First-principles data

Cu2GaTeSe2 in Cc | DFT-r2SCAN | 3d-projected local density of states at the Fermi level per eV per copper atom 0.45 | 4s-projected local density of states at the Fermi level per eV per gallium atom 0.015 | 4p-projected local density of states at the Fermi level per eV per gallium atom 0.050 | 5s-projected local density of states at the Fermi level per eV per tellurium atom 0.010 | 5p-projected local density of states at the Fermi level per eV per tellurium atom 0.82 | 4p-projected local density of states at the Fermi level per eV per selenium atom 0.39
IrRhNi<sub>2</sub> in Cm | DFT-r2SCAN | magnitude of the Rh spin magnetic moment with spin-orbit coupling 0.30 Bohr magnetons | magnitude of the Ir spin magnetic moment with spin-orbit coupling 0.21 Bohr magnetons | net μ<sub>spin</sub> (SOC) 1.59 μB per formula unit
La4InBiN in Cmcm | r²SCAN+rVV10 | 5d-projected local density of states at the Fermi level per eV per lanthanum atom 0.97 | 4f-projected local density of states at the Fermi level per eV per lanthanum atom 0.098 | 5s-projected local density of states at the Fermi level per eV per indium atom 0.018 | 5p-projected local density of states at the Fermi level per eV per indium atom 0.43 | 6s-projected local density of states at the Fermi level per eV per bismuth atom 0.005 | 6p-projected local density of states at the Fermi level per eV per bismuth atom 0.076
SnTiO<sub>4</sub> in Cmmm | DFT-r2SCAN (remark: has imaginary modes; without LO-TO splitting) | maximum zone-center phonon frequency (no LO-TO splitting) 785 cm-1
(100) Ga<sub>26</sub>MnN<sub>27</sub> surface in Fm-3m | DFT-r2SCAN | surface energy γ 1.07 J m-2
wurtzite gallium monoarsenide | DFT-HSE06 | calculated bandgap 1.37 eV [measured: GaAs (zincblende, F-43m): band gap 1.43 eV]
Sc2MoO6 in P321 | r²SCANh | magnetization M 0.00 μ_B/atom
Mn<sub>9</sub>Nb<sub>2</sub>Ta in R-3m | DFT-r2SCAN | EFG V<sub>zz</sub> (Ta) -12.7 ×10²¹ V/m² | electric field gradient asymmetry η at the tantalum nucleus 0.23 | absolute value of the nuclear quadrupole coupling constant of tantalum 972 MHz | highest NQR transition frequency for Ta 207 MHz | EFG V<sub>zz</sub> (Nb) -1.74 ×10²¹ V/m² | electric field gradient asymmetry η at the niobium nucleus 0.82
PdZnLa<sub>2</sub>O<sub>6</sub> in P2<sub>1</sub>/c, vacant O site, site 4e at 0.34 0.21 0.05, in equilibrium with the phases into which the crystal would decompose | r²SCAN with HSE06 band edges | E<sub>f</sub>(q = +1, E<sub>F</sub> = E<sub>VBM</sub>) -0.04 eV | E<sub>f</sub>(q = 0, E<sub>F</sub> = E<sub>VBM</sub>) 1.62 eV
(10-10) Ga<sub>7</sub>Y<sub>2</sub> surface in P-3m1 | DFT-r2SCAN | vacuum work function 4.24 eV
HfBa<sub>2</sub>O<sub>4</sub> in I4/mmm, Nb-for-Hf substitution | r²SCAN with HSE06 band edges | number of singly occupied orbitals in the +1 charge state 0.00 | number of singly occupied orbitals in the 0 charge state 1 | number of singly occupied orbitals in the -1 charge state 2 | number of singly occupied orbitals in the -2 charge state 3
Sn<sub>4</sub>Al<sub>2</sub>La<sub>3</sub> in C2/m | DFT-r2SCAN | unscreened Drude plasma frequency ħω_p 2.94 eV | smallest eigenvalue of the unscreened plasma frequency tensor 2.69 eV | lowest plasmon energy 12.98 eV | total solar absorptance of an opaque surface 43 % | T<sub>lum</sub> (film thickness 10 nm) 24 % | width of the hyperbolic region 0.00 eV
V<sub>5</sub>Na<sub>3</sub>O<sub>14</sub> in P31m | DFT-r2SCAN | effective mass of holes in the a–b plane 8.9 m0 | hole effective mass along [001] 19 m0
In<sub>4</sub>NAs<sub>3</sub> in Cm | DFT-r2SCAN | V/N 24.7 Å³ per atom
TaMnCa<sub>2</sub>O<sub>6</sub> in P-1 | r²SCAN+U | second-order elastic constant C<sub>24</sub> -20.3 GPa | second-order elastic constant C<sub>25</sub> 12.1 GPa | second-order elastic constant C<sub>26</sub> -14.7 GPa | second-order elastic constant C<sub>34</sub> -6.4 GPa | second-order elastic constant C<sub>35</sub> 10.4 GPa | second-order elastic constant C<sub>36</sub> -0.5 GPa
MgY<sub>2</sub>S<sub>3</sub> in I4/mmm | DFT-r2SCAN | ΔH<sub>f</sub> -2.02 eV atom⁻¹
Bi<sub>3</sub>Ba<sub>5</sub>F in I4/mcm, at 300 K | r²SCAN+rVV10 | cubic force at classical thermal amplitudes (% of harmonic) 21 | percent 4-phonon contribution to τ⁻¹ of heat-carrying phonons 17 | wave-like tunneling share of κ<sub>L</sub> in percent 29
CdMg<sub>2</sub>Te<sub>3</sub> in P3m1 | DFT-HSE06 | calculated minimum direct band gap 2.44 eV
CoSm2Ge2 in C2/m | DFT-r2SCAN (remark: metallic, and in good metals electrons carry most of the heat) | Pugh's ductility index (B/G) 1.54 | longitudinal sound velocity v<sub>L</sub> 4.39 km/s | v<sub>t</sub> 2.59 km/s | mean sound velocity v<sub>m</sub> 2.87 km/s | Debye characteristic temperature 310 K | theoretical minimum κ<sub>L</sub> 0.70 W/m-K
Bi3AsS6 in P21/m | r²SCAN+rVV10 | ⟨V<sub>Bader</sub>⟩(Bi) 22.4 Å³ | ⟨V<sub>Bader</sub>⟩(As) 19.6 Å³ | ⟨V<sub>Bader</sub>⟩(S) 28.4 Å³
CrF<sub>5</sub> (chromium(V) fluoride) in Pnma | r²SCAN+U+rVV10 | Θ<sub>CW</sub> -4.2 K
(100) cubic perovskite NbSrO<sub>3</sub> surface in Pm-3m | DFT-r2SCAN | vacuum work function 2.52 eV
Pm-3m AuZn(110) on Pa-3 MgSe2(100) | r²SCAN+rVV10 | smallest cross-interface atomic separation 2.45 Å | interface dipole 0.178 eV
HgZnSe2 in Pmn21 | r²SCAN+rVV10 | second-order elastic constant C<sub>11</sub> 86.7 GPa | second-order elastic constant C<sub>12</sub> 33.6 GPa | second-order elastic constant C<sub>13</sub> 50.2 GPa | second-order elastic constant C<sub>22</sub> 96.6 GPa | second-order elastic constant C<sub>23</sub> 52.4 GPa | second-order elastic constant C<sub>33</sub> 74.6 GPa